DFT results

Formula	Space group	Functional	Magnetic moment [μB/formula unit]
BiNbReO6	No. 146	r2SCANh	0.00